PBEsol predicts that HfMoZr (space group P3m1, no. 156) has a lowest Γ-point phonon frequency excluding acoustic modes (imaginary reported as negative) of 94.28 cm^-1, a phonon-limited basal-plane resistivity at 300 K of 93.92 μΩ cm, a phonon-limited electrical resistivity ρc at 300 K of 32.14 μΩ cm, a total EPC strength λ of 1.217 and an average distance an electron travels between collisions at 300 K of 2.088 nm.

HISS predicts that GdVO4 (space group P4/nbm) (-1% uniaxial strain along [110]) has a lowest Γ-point phonon frequency excluding acoustic modes (imaginary reported as negative) of 109.3 cm^-1.

PBEsol gives Mg2O3Zn (space group Cmcm, no. 63) a lowest Γ-point phonon frequency excluding acoustic modes (imaginary reported as negative) of 147.0 cm^-1, a lattice thermal conductivity (κxx + κyy + κzz)/3 at 300 K of 16.79 W m⁻¹ K⁻¹ and a mean κ_lat of the monoisotopic crystal at T = 300 K of 17.09 W m⁻¹ K⁻¹.

PBEsol gives O7Si2SrTi (space group Cmcm, no. 63) (+1.5% uniaxial strain along [001]) a lowest Γ-point phonon frequency excluding acoustic modes (imaginary reported as negative) of 65.02 cm^-1, an ε∞ (isotropic average) of 3.306 and a polarization-averaged long-wavelength refractive index of 1.818.

HSE06 gives AlZr (space group Cmcm, no. 63) (on the lattice of ZrSi) a lowest Γ-point phonon frequency excluding acoustic modes (imaginary reported as negative) of 146.1 cm^-1.

PET-MAD-S 1.6 (machine-learned potential) gives AgAu2Zn4 (space group R-3m, no. 166) a lowest Γ-point phonon frequency excluding acoustic modes (imaginary reported as negative) of 38.01 cm^-1.

r2SCAN predicts that Zn5SSe3Te (space group Imm2) has a lowest Γ-point phonon frequency excluding acoustic modes (imaginary reported as negative) of 48.89 cm^-1, a lattice thermal conductivity (κxx + κyy + κzz)/3 at 300 K of 10.90 W m⁻¹ K⁻¹ and a mean κ_lat of the monoisotopic crystal at T = 300 K of 11.30 W m⁻¹ K⁻¹.

r2SCAN gives AlSiTi2 (space group P4/mmm, no. 123) a lowest Γ-point phonon frequency excluding acoustic modes (imaginary reported as negative) of 263.1 cm^-1.

vdW-DF2 gives Ga4S3Te (space group P3m1, no. 156) (-2.25% biaxial strain in the (0001) plane) a lowest Γ-point phonon frequency excluding acoustic modes (imaginary reported as negative) of 13.84 cm^-1.

PBEsol gives AsSbSc2 (space group R-3m, no. 166) a lowest Γ-point phonon frequency excluding acoustic modes (imaginary reported as negative) of 140.8 cm^-1.

PBEsol predicts that layered perovskite K2O7SrTa2 has a lowest Γ-point phonon frequency excluding acoustic modes (imaginary reported as negative) of 65.82 cm^-1, an ε∞ (isotropic average) of 4.176, a polarization-averaged long-wavelength refractive index of 2.043 and a birefringence (ne − no) of -0.137.

PET-OMat-S (machine-learned potential) predicts that Li2YGaTe4 (space group I-4) has a lowest Γ-point phonon frequency excluding acoustic modes (imaginary reported as negative) of 39.40 cm^-1.